Simulation summary

formula & symmetry & theory & unit cell volume [Å³] & number of formula units Z \\
\hline
K2O4Ru & Pnma, orthorhombic & DFT-r2SCAN & 501.5 & 4 \\
AlCu2InSe4 & P-3m1, trigonal & DFT (LDA) & 185.6 & 1 \\